{"formula": "Co2MnGa0.5Sb0.5", "sg": "No. 225", "case": "disordered solid solution", "xc": "r²SCAN", "mixing energy per atom (ΔE_mix) [meV per atom]": -9.4, "interaction parameter of mixing Ω_mix [eV per shared site]": -0.151, "net spin moment ms [μ_B/atom]": 1.28, "density [g/cm³]": 9.03, "volume expansion relative to Vegard's rule [%]": -0.1}
{"formula": "MnxSc1−xIrSi (x = 0.5)", "sg": "No. 62", "case": "disordered solid solution", "xc": "r²SCAN", "mixing energy per atom (ΔE_mix) [meV per atom]": 25.0, "interaction parameter of mixing Ω_mix [eV per shared site]": 0.300, "net spin moment ms [μ_B/atom]": 0.00, "density [g/cm³]": 9.88, "volume expansion relative to Vegard's rule [%]": 0.7}
{"formula": "Nb3Te0.25Sn0.75", "sg": "No. 223", "case": "disordered solid solution", "xc": "r²SCAN", "mixing energy per atom (ΔE_mix) [meV per atom]": -18.9, "interaction parameter of mixing Ω_mix [eV per shared site]": -0.404, "net spin moment ms [μ_B/atom]": 0.04, "density [g/cm³]": 8.94, "volume expansion relative to Vegard's rule [%]": 0.0}
{"formula": "TaNbO5", "sg": "C2/c", "case": "random alloy", "xc": "r²SCAN", "mixing energy per atom (ΔE_mix) [meV per atom]": 1.1, "interaction parameter of mixing Ω_mix [eV per shared site]": 0.016, "density [g/cm³]": 6.98, "volume expansion relative to Vegard's rule [%]": 0.0}